Simulation summary

Crystal; Symmetry; Case; Method; Remark; Result
HgCd7Te8; F-43m; (110) surface, Cd4Te4-terminated, with HgCd3Te4 beneath, from the bulk band edges; r2SCAN+rVV10; -; surface electron affinity (EA) 4.58 eV
Cs2PbZn2S4; C2/m; -; MACE-MPA-0+D3(BJ) (machine-learned potential); -; "Hill shear modulus 15.93 GPa; Young's modulus (Voigt–Reuss–Hill average) 40.12 GPa; isotropic Poisson ratio (VRH) 0.259; polycrystalline longitudinal sound velocity 3.159 km s⁻¹; polycrystalline transverse sound velocity 1.801 km s⁻¹; Debye temperature derived from elastic moduli 197.4 K"
MAB phase Mn2AlB2; -; -; r²SCAN; -; "elastic constant C44 148 GPa; elastic constant C55 172 GPa; elastic constant C66 173 GPa"
Sc2FeRh5; Pbam; -; r²SCAN; -; "Sc 3d partial density of states at the Fermi level per eV per Sc atom 0.33; Fe 3d partial density of states at the Fermi level per eV per Fe atom 0.41; Rh 4d partial density of states at the Fermi level per eV per Rh atom 0.73"
Ca2AsI; R-3m; holes; r2SCAN + SOC; -; "thermopower S with 1e+18 carriers/cm³ at 300 K 488 μV K⁻¹; thermopower S with 1e+19 carriers/cm³ at 300 K 296 μV K⁻¹; thermopower S with 1e+20 carriers/cm³ at 300 K 143 μV K⁻¹; thermopower S with 1e+21 carriers/cm³ at 300 K 82 μV K⁻¹"
Ta2Cr3Mn; R-3m; -; r²SCAN; -; "total DOS at the Fermi energy calculated with SOC 0.83 per eV per atom; cohesive energy including spin-orbit coupling 4.75 eV atom⁻¹"
La10Ge3Sb3; P-62m; -; r²SCAN; metallic, and in good metals electrons carry most of the heat; "B/G ratio 1.84; longitudinal elastic wave velocity (v_l) 3.74 km s⁻¹; speed of sound (transverse waves) 2.10 km s⁻¹; average speed of sound 2.34 km s⁻¹; Debye temperature T_D 219 K; minimum lattice thermal conductivity 0.44 W m-1 K-1"
ZrTa2N; P4/nmm; -; r²SCAN; -; "elastic shear modulus 81 GPa; modulus of elasticity 216 GPa"
MgRu2Si2; P4/mbm; -; r²SCAN; -; "elastic shear modulus 83.2 GPa; modulus of elasticity 219 GPa; Poisson's ratio σ 0.32; calculated density 6.82 g cm⁻³; B 198 GPa; elastic anisotropy (universal index) 0.79"
Ba7Ca2Mn3V2O20; R-3m; -; HSE; -; calculated E_g 3.59 eV
ScCoAl; Amm2; (100) surface; r²SCAN; on the Sc side of (100), N next to Al and Sc, H to Sc; r2SCAN dissociative adsorption energy of NH3 (adjacent fragments) -1.56 eV
NbW4Mo; Amm2; (010) surface, 9.5-Å-thick slab; HSEsol; -; calculated E_g 0.00 eV